compound  space group  theory  result
LuTlSe2  R-3m, #166  GGA-PBEsol  volume of the unit cell (hexagonal axes, 12 atoms) 321.9 Å³
demicheleite-(I) (BiSI)  -  r2SCAN+rVV10  volume of the unit cell (12 atoms) 370.3 Å³